Ga4Co2Sc [R-3m] / r2SCAN+rVV10 / cell volume V (hexagonal axes, 21 atoms): 301.3 Å³ / volume per atom: 14.35 Å³
Cs2P3 [Fmmm] / r2SCAN+rVV10 / cell volume V: 1401 Å³ / number of formula units Z: 8
Zn3Y3InMg2 [Amm2] / PBEsol / cell volume V (18 atoms): 390.2 Å³
Cu2Ni6Ca3Ba [R3m] / r2SCAN / cell volume V (hexagonal axes): 579.9 Å³ / number of formula units Z: 3
ordered Hf0.8Zr0.2Se2 [C2/m] / r2SCAN+D3(BJ) / cell volume V: 755.1 Å³ / number of atoms in the cell: 30 / volume per atom: 25.17 Å³
Rh2MgGe [Fm-3m] / r2SCAN+rVV10 / cell volume V: 219.5 Å³ / number of formula units Z: 4
ScPd4Cu [Cmmm] / r2SCAN / cell volume V (Z = 2): 179.5 Å³
InAlGe2O7 [Imma] / r2SCAN / cell volume V (44 atoms): 434.7 Å³
Al2CuNiCo [P3m1] / r2SCAN / cell volume V: 64.74 Å³ / number of formula units Z: 1
ScY4La4 [I4/mmm] / PBEsol+SOC / cell volume V (18 atoms): 571.5 Å³ / volume per atom: 31.75 Å³
SnLi2Cl6 [P-31m] / r2SCAN+rVV10 / cell volume V (9 atoms): 201.3 Å³
1T-tantalum ditelluride [P-3m1] / PBE+D3(BJ) / cell volume V: 76.71 Å³ / number of formula units Z: 1 / volume per atom: 25.57 Å³
ZnSn2CdO4 [Cmmm] / PBEsol / cell volume V: 226.1 Å³ / number of formula units Z: 2
ordered HgSe0.5S0.5 [P-4m2] / PBE / cell volume V (4 atoms): 114.8 Å³
AlSc3C2OF2 [P6_3mc] / r2SCAN / cell volume V (18 atoms): 216.0 Å³
ZnIr4Gd [Cmmm] / r2SCAN / cell volume V: 204.0 Å³ / number of formula units Z: 2
Nb3CN2 [P-62m] / TM / cell volume V (6 atoms): 65.86 Å³
In4TeSeS2 [P3m1] / r2SCAN+D3(BJ)-ATM / cell volume V: 236.6 Å³ / number of formula units Z: 1
ScLaMgO4 [Aem2] / r2SCAN / cell volume V (Z = 4): 353.0 Å³
FeNi2 [Fd-3m] / AM05 / cell volume V: 267.2 Å³ / number of formula units Z: 8
Ga3PAs2 [P3m1] / PBE / cell volume V (Z = 2): 276.7 Å³
WVO4 [Cmmm] / PBE / cell volume V: 129.7 Å³ / number of atoms in the cell: 12 / volume per atom: 10.81 Å³
Ag3BiBr2Cl6 [C2/m] / r2SCAN+rVV10 / cell volume V: 613.9 Å³ / number of formula units Z: 2
MgHgTe10 [C2/m] / PBE+D3(BJ) / cell volume V (24 atoms): 756.7 Å³